We ran PET-OMat-S (machine-learned potential) on RbGaS2 in C2/c, no. 15 and found that its unit-cell volume (Z = 4) is 488.3 Å³.